Calculations on the (01-12) surface of Co3Ga4 (R-3m) (ending in half a plane of Co over 2 Ga) with r2SCAN yield a magnetization integrated within the sphere around each topmost Co atom of 1.83 μB.

With r2SCAN, we obtain for the (100) surface of Bi2Ru2O7 (Fd-3m) (ending in half a plane of Bi2Ru2 over O) a magnetization integrated within the sphere around each topmost Ru atom of 0.85 μB.